First-principles data

With DFT (r2SCAN), we obtain for AuGe4Pt3Sr2 (P-4m2, #115) a colour CIELAB (L*) of 81, a colour CIELAB (a*) of 3, a colour CIELAB (b*) of 6 and a colour CIELAB (C*) of 7.

Calculations on Pd6SnZr (P4/mmm, #123) with DFT (r2SCAN) yield a mean Bader basin volume (Zr) of 12.3 Å³, a mean Bader basin volume (Pd) of 16.6 Å³ and a mean Bader basin volume (Sn) of 15.8 Å³.

Calculations on the (110) surface plane of Ga2Se2Te (I41md, #109) (terminated by half a plane of Se over Ga) with r²SCAN+rVV10 yield an outer atoms move out from slab middle (Se) of 0.03 Å.

With hybrid DFT (HSE06), we obtain for Ag2Ca3Cu (P4/mmm, #123) a computed band gap of 0.00 eV.

With DFT (PBEsol), we obtain for Ge4La4SiSn (P4/m, #83) a formation energy of -0.76 eV/atom.

With isotropic Eliashberg theory in r²SCAN, we obtain for YTiB4 (P6/mmm) a superconducting temperature by isotropic Eliashberg theory of 0.0 K.

Calculations on Ga3Ho5 (P63/mcm, #193) with DFT (r2SCAN) yield a mean Bader basin volume (Ho) of 20.8 Å³ and a mean Bader basin volume (Ga) of 33.6 Å³.

With DFT (r2SCAN), we obtain for Al3Cu2NiScY2 (Amm2, #38) a states at the Fermi level per eV per atom of its element (Y 4d) of 1.03, a states at the Fermi level per eV per atom of its element (Sc 3d) of 1.16, a states at the Fermi level per eV per atom of its element (Ni 3d) of 0.43, a states at the Fermi level per eV per atom of its element (Cu 3d) of 0.11 and a states at the Fermi level per eV per atom of its element (Al 3p) of 0.67.

Calculations on a C-for-O substitution in LiO2Pr (P21/c, #14) (reduced coordinates (0.41, 0.24, 0.98), position 4e) with r²SCAN with HSE06 band edges (remark: further charges may be stable) yield an emission width at 300 K (hole capture at charge 0) of 0.68 eV.

With hybrid DFT (HSE06), we obtain for an O vacancy neighboring a Ge vacancy in alpha-quartz germanium(IV) oxide (remark: v_Ge–v_O can rearrange into a lower defect; v_Ge can rearrange into a lower defect) a binding energy (positive if they attract) (Fermi level at the host's own trapped hole's level) of 0.89 eV.

With DFT (r2SCAN), we obtain for GdHO5S (P21/c, #14) (for T = 300 K) a cubic forces at classical thermal displacements percent of harmonic of 13.

With DFT (r2SCAN), we obtain for Pd8Ge2Bi (C2/m) an elastic constant (C46) of 5.6 GPa.

With DFT (r2SCAN), we obtain for a Zr-for-Si substitution neighboring an As-for-Si substitution in alpha-quartz silicon(IV) oxide a metastable transition level above valence band (+1/0) of 3.31 eV.

Calculations on In2La4S (C2/m, #12) with DFT (r2SCAN) yield a quadrupole coupling size (S) of 0.887 MHz and a highest NQR line (S) of 0.447 MHz.

Calculations on CdSb2 (P-3m1, #164) with DFT-LDA yield a density of states within about 0.2 eV of the Fermi level of 0.427 states/eV per atom.

With DFT (r2SCAN), we obtain for Ga3RhTa2 (P63/mmc, #194) a unscreened plasma energy of free electrons of 3.22 eV, a least unscreened plasma energy over polarisations of 2.89 eV, a lowest plasmon of 19.20 eV, a sunlight absorbed by an opaque piece of 45 %, a daylight through a 10 nm film of 26 % and a width of hyperbolic range of 0.00 eV.

Calculations on Al5Co4Pt (P4/mmm, #123) (+2.25% shear deformation between [110] and [001]) with DFT (PBEsol) yield a lowest optical phonon at the zone centre (negative if imaginary) of 60.00 cm⁻¹.

With DFT (r2SCAN), we obtain for Sr2AlGe (P21/m) a states at the Fermi level of 0.53 per eV per atom.

With r²SCAN+rVV10, we obtain for SrCa2LaTe4 (P2/m) an elastic constant (C11) of 77.5 GPa, an elastic constant (C12) of 23.3 GPa, an elastic constant (C13) of 31.9 GPa, an elastic constant (C22) of 77.6 GPa, an elastic constant (C23) of 33.6 GPa and an elastic constant (C33) of 67.4 GPa.

Calculations on Ba2S6Th (P42/nmc, #137) with r²SCAN+rVV10 shifted to the HSE06 gap yield a refractive index at long wavelengths of 2.32, an electronic permittivity of 5.39, a refractive index at 589 nm of 2.44, a birefringence at long wavelengths of 0.100, a birefringence at 589 nm of 0.121 and an onset of direct absorption at 1 per μm of 2.66 eV.

Calculations on the (111) surface plane of Ba2Fe2LiN3 (C2/c, #15) with DFT (r2SCAN) (remark: may be polar) yield a surface energy of 0.63 J/m2.

With HSEsol, we obtain for AlGeNa (P4/nmm, #129) a computed band gap of 0.00 eV.

With hybrid DFT (HSE06), we obtain for AgAl6CuTi4 (C2/m, #12) a bulk modulus of 119 GPa.

With r²SCAN+rVV10, we obtain for indium oxide bromide (Pmmn, #59) a volume of 21.2 Å³/atom.

Calculations on As2CrRh (Pmn21, #31) with DFT (r2SCAN) yield a mean Bader charge (Cr) of 0.98 e, a mean Bader charge (Rh) of -0.20 e and a mean Bader charge (As) of -0.39 e.

Calculations on AgCu3O4 (P42/m, #84) with DFT (r2SCAN) yield a formation energy of -0.60 eV/atom.

With RPBE, we obtain for the (210) surface of LaZn11 (I41/amd) an adsorption energy of whole CO2 in RPBE of -0.30 eV.

With r²SCAN with spin–orbit coupling, we obtain for n-type carriers in CaF6Ge (R-3, #148) a highest power factor over relaxation time (300 K) of 3.4 ×10¹⁰ W/(m K² s), a highest power factor over relaxation time (600 K) of 9.3 ×10¹⁰ W/(m K² s) and a highest power factor over relaxation time (900 K) of 16 ×10¹⁰ W/(m K² s).

With r²SCAN+rVV10, we obtain for LiMnIn4Se8 (R3m) a mean Bader basin volume (Li) of 3.8 Å³, a mean Bader basin volume (Mn) of 11.7 Å³, a mean Bader basin volume (In) of 17.9 Å³ and a mean Bader basin volume (Se) of 32.6 Å³.

Calculations on LaScAg2F8 (I4/mmm) with DFT (r2SCAN) yield a formation energy of -3.24 eV/atom.

Calculations on an Al-for-Mg substitution in MgN5O2P3Sr (P21/c, #14) (in the growth limit that most favours this defect) with r²SCAN with HSE06 band edges (remark: further charges may be stable) yield a formation energy with Fermi level in mid gap of 1.09 eV.

Calculations on Cmcm Sr2Ta2O7(010) on P63/mmc TlInS2(10-12) with r²SCAN+rVV10 yield a work of separation of 0.52 J/m², a shortest distance across of 2.17 Å and an interface dipole of 0.59 eV.